Within r²SCAN with HSE06 band edges, a vacancy on the Y sublattice in orthorhombic YPS in Pnma (4c site (0.01, 0.25, 0.15), most favorable growth conditions for this defect) (remark: further charges may be stable) is found to have a formation energy (E$_{F}$ = E$_{g}$/2) of 2.89 eV. Within r²SCAN with HSE06 band edges, Li on Hg's site in Hg2Ge2AsP3 in C2 (in the growth that favours it most) is found to have a formation energy (E$_{F}$ = E$_{g}$/2) of 0.50 eV. Sn incorporated on the Ga sublattice in wurtzite GaP (Δμ at the growth limit of lowest defect ΔH$_{f}$) was studied in r²SCAN with HSE06 band edges, where its formation energy (E$_{F}$ = E$_{g}$/2) equals 0.57 eV. O vacancy in perovskite YGaO3 in Pnma (site 8d at 0.2 0.55 0.7, in the growth that favours it most) was studied in r²SCAN with HSE06 band edges (remark: further charges may be stable), where its formation energy (E$_{F}$ = E$_{g}$/2) equals 1.00 eV. Within r²SCAN with HSE06 band edges, a vacancy on the H sublattice in rhombohedral K$_{2}$Sn(NH$_{2}$)$_{6}$ in R$\bar{3}$ (18f position, fractional coordinates 0.04, 0.76, 0.3, with the compound's decomposition products as reservoirs) is found to have a formation energy (E$_{F}$ = E$_{g}$/2) of 1.91 eV. A vacancy on the Bi sublattice in monoclinic Sr$_{4}$Bi$_{2}$O$_{9}$ in P2$_{1}$/c (2b position, fractional coordinates 0.5, 0, 0, equilibrated with the material's decomposition products) was studied in r²SCAN with HSE06 band edges (remark: further charges may be stable), where its formation energy (E$_{F}$ = E$_{g}$/2) equals 5.17 eV. Within r²SCAN with HSE06 band edges, Cl on O's site in Y4GeO8 in Pnma (site 4c at 0.12 0.25 0.78, in the growth that favours it most) is found to have a formation energy (E$_{F}$ = E$_{g}$/2) of 2.18 eV. N incorporated on the O sublattice in weberite-type Ca$_{2}$Sb$_{2}$O$_{7}$ (lattice site 4e (0, 0.25, 0.85), growth environment where the defect forms most readily) was studied in r²SCAN with HSE06 band edges, where its formation energy (E$_{F}$ = E$_{g}$/2) equals 3.27 eV. Within r²SCAN+rVV10 with HSE06 band edges, interstitial F in AsSF in P21/m (in the growth that favours it most) is found to have a formation energy (E$_{F}$ = E$_{g}$/2) of 0.78 eV. Within r²SCAN with HSE06 band edges, Cd vacancy in Ag2CdO4 in I41/a (in equilibrium with the phases into which the crystal would decompose) (remark: further charges may be stable) is found to have a formation energy (E$_{F}$ = E$_{g}$/2) of 4.76 eV. Within r²SCAN with HSE06 band edges, N incorporated on the O sublattice in orthorhombic CaPdP$_{2}$O$_{7}$ in Imma (lattice site 4e (0, 0.25, 0.66), growth environment where the defect forms most readily) (remark: further charges may be stable) is found to have a formation energy (E$_{F}$ = E$_{g}$/2) of 3.36 eV. Within r²SCAN+rVV10 with HSE06 band edges, Sn incorporated on the In sublattice in tetragonal AgInSe$_{2}$ (Δμ at the growth limit of lowest defect ΔH$_{f}$) (remark: further charges may be stable) is found to have a formation energy (E$_{F}$ = E$_{g}$/2) of 0.18 eV. Within r²SCAN+rVV10 with HSE06 band edges, a substitutional N impurity in Te-I (Δμ at the growth limit of lowest defect ΔH$_{f}$) is found to have a formation energy (E$_{F}$ = E$_{g}$/2) of 3.55 eV. S incorporated on the F sublattice in hexagonal YF$_{3}$ in P6$_{3}$/m (Δμ at the growth limit of lowest defect ΔH$_{f}$) was studied in r²SCAN with HSE06 band edges (remark: further charges may be stable), where its formation energy (E$_{F}$ = E$_{g}$/2) equals 2.51 eV. A vacancy on the Ge sublattice in stannite Cu$_{2}$ZnGeSe$_{4}$ in I$\bar{4}$2m (Δμ at the growth limit of lowest defect ΔH$_{f}$) was studied in r²SCAN with HSE06 band edges, where its formation energy (E$_{F}$ = E$_{g}$/2) equals 3.10 eV. Cl incorporated on the S sublattice in tetragonal Ga$_{2}$TeS$_{4}$ in I4/m (Δμ at the growth limit of lowest defect ΔH$_{f}$) was studied in r²SCAN+rVV10 with HSE06 band edges (remark: further charges may be stable), where its formation energy (E$_{F}$ = E$_{g}$/2) equals 1.30 eV. Within r²SCAN with HSE06 band edges, Ge incorporated on the B sublattice in rhombohedral Ag$_{3}$BO$_{3}$ in R$\bar{3}$c (μ$_{i}$ fixed by the host's decomposition phases) is found to have a formation energy (E$_{F}$ = E$_{g}$/2) of 2.64 eV. Li incorporated on the Cd sublattice in orthorhombic CdBeSe$_{2}$ in Pna2$_{1}$ (Δμ at the growth limit of lowest defect ΔH$_{f}$) was studied in r²SCAN with HSE06 band edges (remark: further charges may be stable), where its formation energy (E$_{F}$ = E$_{g}$/2) equals -0.22 eV. P incorporated on the S sublattice in shandite Co$_{3}$InSnS$_{2}$ (Δμ at the growth limit of lowest defect ΔH$_{f}$) was studied in r²SCAN with HSE06 band edges, where its formation energy (E$_{F}$ = E$_{g}$/2) equals 0.95 eV. Within r²SCAN with HSE06 band edges, Mg incorporated on the In sublattice in CuPt-type InGaP$_{2}$ (Δμ at the growth limit of lowest defect ΔH$_{f}$) is found to have a formation energy (E$_{F}$ = E$_{g}$/2) of 0.44 eV. Zn on In's site in CuMgInTe3 in Cm (in the growth that favours it most) was studied in r²SCAN+rVV10 with HSE06 band edges, where its formation energy (E$_{F}$ = E$_{g}$/2) equals 0.00 eV. Al incorporated on the Sn sublattice in hexagonal Tb$_{3}$CuSnS$_{7}$ in P6$_{3}$ (Δμ at the growth limit of lowest defect ΔH$_{f}$) was studied in r²SCAN with HSE06 band edges (remark: further charges may be stable), where its formation energy (E$_{F}$ = E$_{g}$/2) equals 0.08 eV. In incorporated on the Ta sublattice in orthorhombic Ta$_{3}$N$_{5}$ in Cmcm (8f position, fractional coordinates 0, 0.13, 0.56, with the compound's decomposition products as reservoirs) was studied in r²SCAN with HSE06 band edges, where its formation energy (E$_{F}$ = E$_{g}$/2) equals 4.31 eV. Mg vacancy in MgGe2O5 in P-1 (in the growth that favours it most) was studied in r²SCAN with HSE06 band edges, where its formation energy (E$_{F}$ = E$_{g}$/2) equals 2.73 eV.